Simulation summary

Calculations on ZrCuSe2 (P-3m1, no. 164) (using the LiZrSe2 cell parameters) with r²SCAN yield an average nearest-neighbor distance ⟨dNN⟩ of 2.711 Å and a mean Cu-site bond distance (CN = 6) of 2.692 Å.
Calculations on NaMg2(SO3)2(OH)·H2O (P-1, no. 2) with r²SCAN+rVV10 yield a square root of the per-axis mean-square displacement (MSD) of Na at 298 K of 0.155 Å, a square root of the per-axis mean-square displacement (MSD) of Mg at 298 K of 0.092 Å, a square root of the per-axis mean-square displacement (MSD) of H at 298 K of 0.158 Å, a square root of the per-axis mean-square displacement (MSD) of S at 298 K of 0.092 Å and a square root of the per-axis mean-square displacement (MSD) of O at 298 K of 0.114 Å.
With r²SCAN, we obtain for Hf2TiC2 (C2/m) a calculated bandgap of 0.0 eV.
Calculations on C13H14BClN4O4 (P-1, no. 2) with r²SCAN+rVV10 yield a mean Bader atomic volume of carbon of 8.9 Å3, a mean Bader atomic volume of hydrogen of 5.4 Å3, a mean Bader atomic volume of boron of 2.0 Å3, a mean Bader atomic volume of oxygen of 17.8 Å3, a mean Bader atomic volume of nitrogen of 12.9 Å3 and a mean Bader atomic volume of chlorine of 30.5 Å3.
Calculations on D019 GaFe3 with PET-OMat-S (machine-learned potential) yield a lowest q = 0 optical phonon frequency ν_opt (minus sign if imaginary) of 129.4 cm-1.
With r²SCAN, we obtain for OsTl3K3O8 (C2/m, no. 12) an effective mass of electrons of 1.80 m₀.
With r²SCAN+U, we obtain for PuCrMgO6 (P-31c, no. 163) a spin splitting between the valence band edges of 0.99 eV and an energy of the other spin channel's band edge above the conduction band minimum of 1.08 eV.
With r²SCAN, we obtain for the Ti6LaO12 (40-1) surface (C2/m, no. 12) a surface energy γ of 0.9 J/m^2.
With r²SCAN+U, we obtain for CuNiCoO4 (C2/m) an EFG Vzz (Cu) of 18.3 ×10²¹ V/m², an asymmetry parameter of the electric field gradient at Cu of 0.50, a magnitude of the Cu quadrupole coupling constant of 97.3 MHz, a highest pure quadrupole resonance frequency of copper of 50.6 MHz, an EFG Vzz (Ni) of -1.48 ×10²¹ V/m² and an asymmetry parameter of the electric field gradient at Ni of 0.68.
With r²SCAN, we obtain for PtCo4V (P6/mmm, no. 191) a magnetic moment per atom of 0.9 μB per atom.
Calculations on Ga7Ni2Mn7 (Pmm2, no. 25) with r²SCAN yield a shear modulus G of 62 GPa and an E of 156 GPa.
Calculations on GaNiAgSc (P-3m1, no. 164) with PBEsol yield a density of states within about 0.2 eV of the Fermi energy of 0.536 states/eV per atom and a relative total energy (P63mc phase taken as zero) of 4.99 meV/atom.